First-principles data

LaRuAl5 in P4/mmm
functional: DFT-r2SCAN
formation energy relative to the convex hull: 133 meV atom⁻¹
energy of cohesion: 4.50 eV atom⁻¹
N(EF): 0.33 per eV per atom
bare electronic specific heat coefficient γ: 5.46 mJ/(mol K²)
ρ: 4.56 g cm⁻³

Ag2MgGeS4 in Pmn2_1
functional: DFT-r2SCAN
Cv (T = 50 K): 62.4 J/(mol K)
Cv (T = 100 K): 111.2 J/(mol K)
Cv (T = 200 K): 162.4 J/(mol K)
Cv (T = 298 K): 180.8 J/(mol K)
Cv (T = 600 K): 194.4 J/(mol K)
Cv (T = 1000 K): 197.6 J/(mol K)

BaCuAs in P6_3/mmc
functional: DFT-PBEsol
lowest zone-centre optic mode frequency (negative when imaginary): 70.99 cm⁻¹
direction-averaged CLTE at 300 K: 13.98 ×10⁻⁶ K⁻¹
mode-averaged Grüneisen parameter at T = 300 K: 1.488
Cp (300 K): 74.28 J/(mol K)
standard entropy at 298.15 K: 123.54 J/(mol K)

rock-salt magnesium selenide (MgSe) in Fm-3m
functional: DFT-r2SCAN
vibrational entropy at 50 K: 5.2 J/(mol K)
vibrational entropy at 100 K: 20.8 J/(mol K)
vibrational entropy at 200 K: 47.4 J/(mol K)
vibrational entropy at 298 K: 65.6 J/(mol K)
vibrational entropy at 600 K: 99.4 J/(mol K)
vibrational entropy at 1000 K: 124.6 J/(mol K)
measured: standard entropy 62.76 J/(mol K) (rock salt, 298 K)

LaCr2Si2C in P4/mmm, -1% uniaxial strain along [001]
functional: PBEsol+DMFT
Sommerfeld coefficient γ: 18.912 mJ/(mol K²)

Ti7Co6B8 in P6/m
functional: a learned potential, quasi-harmonic to first order, at constant pressure, on a structure that the potential relaxed and DFT didn't
MLIP-predicted specific heat at constant pressure at 300 K: 399 J/(mol K)

amorphous Si0.105C0.895:H (5 at.% H, density 2.803 g/cm³)
functional: r2SCAN+rVV10
remark: a learned potential made the glass
S_vib(300 K): 0.676 k_B per atom
zero-point energy (ZPE): 160 meV atom⁻¹

Fe2PdPtTe8 in C2/m
functional: PBEsol+DMFT
Sommerfeld coefficient γ: 46.26 mJ/(mol K²)

Ti2Fe2RhPtGa2 in P-4m2
functional: DFT-r2SCAN
formation energy relative to the convex hull: 52 meV atom⁻¹
energy of cohesion: 5.04 eV atom⁻¹
N(EF): 0.27 per eV per atom
bare electronic specific heat coefficient γ: 5.12 mJ/(mol K²)
ρ: 9.82 g cm⁻³
spin-orbit-corrected formation energy per atom: -0.600 eV atom⁻¹

Sr2NiPt3Al4 in P-4m2
functional: DFT-r2SCAN
formation energy relative to the convex hull: 52 meV atom⁻¹
energy of cohesion: 4.87 eV atom⁻¹
N(EF): 0.49 per eV per atom
bare electronic specific heat coefficient γ: 11.6 mJ/(mol K²)
ρ: 7.97 g cm⁻³
spin-orbit-corrected formation energy per atom: -0.888 eV atom⁻¹

LaCoGeSi2 in I4mm
functional: DFT-r2SCAN
formation energy relative to the convex hull: 44 meV atom⁻¹
energy of cohesion: 4.98 eV atom⁻¹
N(EF): 0.36 per eV per atom
bare electronic specific heat coefficient γ: 4.25 mJ/(mol K²)
ρ: 6.26 g cm⁻³

Y2PdAg in Fm-3m
functional: PET-OMAD-S (machine-learned potential)
lowest zone-centre optic mode frequency (negative when imaginary): 67.27 cm⁻¹
direction-averaged CLTE at 300 K: 14.12 ×10⁻⁶ K⁻¹
mode-averaged Grüneisen parameter at T = 300 K: 1.890
Cp (300 K): 99.84 J/(mol K)
standard entropy at 298.15 K: 180.08 J/(mol K)

melt-quenched amorphous Zr–Ti–N (72 at.% Zr, 18 at.% Ti and 10 at.% N)
functional: DFT-r2SCAN
remark: a learned potential made the glass; some cells are partly ordered
S_vib(300 K): 4.13 k_B per atom
zero-point energy (ZPE): 33.5 meV atom⁻¹

Li4MnI6F in F-43m
functional: r2SCAN+U+rVV10
formation energy relative to the convex hull: 132 meV atom⁻¹
N(EF): 0.34 per eV per atom
bare electronic specific heat coefficient γ: 9.6 mJ/(mol K²)
ρ: 3.74 g cm⁻³
spin-orbit-corrected formation energy per atom: -1.287 eV atom⁻¹

GdCoGa5 in P4/mmm
functional: PBEsol+DMFT at 600 K with a fixed double counting
magnetic-ion PDOS normalized to the total DOS at the poorer DMFT gap edge (0 when the gap is absent or determined by a wide band): 0.00 %
electronic heat capacity coefficient by DMFT: 4.76 mJ/(mol K²)

fluorite-type nickel disilicide (NiSi2)
functional: DFT-r2SCAN
Cv (T = 50 K): 6.3 J/(mol K)
Cv (T = 100 K): 24.9 J/(mol K)
Cv (T = 200 K): 52.8 J/(mol K)
Cv (T = 298 K): 63.6 J/(mol K)
Cv (T = 600 K): 71.7 J/(mol K)
Cv (T = 1000 K): 73.8 J/(mol K)

NaCdBi in P6_3mc
functional: r2SCAN+rVV10
formation energy relative to the convex hull: 0.0 meV atom⁻¹
energy of cohesion: 2.00 eV atom⁻¹
N(EF): 0.014 per eV per atom
bare electronic specific heat coefficient γ: 0.09 mJ/(mol K²)
ρ: 6.94 g cm⁻³
spin-orbit-corrected formation energy per atom: -0.320 eV atom⁻¹

Sm3Cu3Sb4 in I-43d
functional: DFT-r2SCAN
vibrational entropy at 50 K: 50 J/(mol K)
vibrational entropy at 100 K: 154 J/(mol K)
vibrational entropy at 200 K: 303 J/(mol K)
vibrational entropy at 298 K: 398 J/(mol K)
vibrational entropy at 600 K: 570 J/(mol K)
vibrational entropy at 1000 K: 696 J/(mol K)

Pd3Au2In2 in C2/m
functional: DFT-r2SCAN
formation energy relative to the convex hull: 74 meV atom⁻¹
energy of cohesion: 3.80 eV atom⁻¹
N(EF): 0.36 per eV per atom
bare electronic specific heat coefficient γ: 6.02 mJ/(mol K²)
ρ: 13.01 g cm⁻³
spin-orbit-corrected formation energy per atom: -0.378 eV atom⁻¹

Ni3RuGe2 in Pmc2_1
functional: DFT-r2SCAN
formation energy relative to the convex hull: 16 meV atom⁻¹
energy of cohesion: 4.91 eV atom⁻¹
N(EF): 0.39 per eV per atom
bare electronic specific heat coefficient γ: 5.52 mJ/(mol K²)
ρ: 9.52 g cm⁻³

Pd5Ni in P4/mmm, (110) surface, 5.8 Å film
functional: PBEsol+DMFT
Sommerfeld coefficient γ: 43.674 mJ/(mol K²)

Ti2Pt2GaSb in I-42d
functional: DFT-r2SCAN
vibrational entropy at 50 K: 17.4 J/(mol K)
vibrational entropy at 100 K: 61.2 J/(mol K)
vibrational entropy at 200 K: 139.2 J/(mol K)
vibrational entropy at 298 K: 193.2 J/(mol K)
vibrational entropy at 600 K: 294.0 J/(mol K)
vibrational entropy at 1000 K: 369.6 J/(mol K)

SrPdAu11 in C2/m
functional: DFT-r2SCAN
formation energy relative to the convex hull: 12 meV atom⁻¹
energy of cohesion: 3.59 eV atom⁻¹
N(EF): 0.27 per eV per atom
bare electronic specific heat coefficient γ: 8.2 mJ/(mol K²)
ρ: 15.73 g cm⁻³
spin-orbit-corrected formation energy per atom: -0.238 eV atom⁻¹

CaAg2Ge in Cm
functional: DFT-r2SCAN
formation energy relative to the convex hull: 94 meV atom⁻¹
energy of cohesion: 3.23 eV atom⁻¹
N(EF): 0.34 per eV per atom
bare electronic specific heat coefficient γ: 3.20 mJ/(mol K²)
ρ: 6.54 g cm⁻³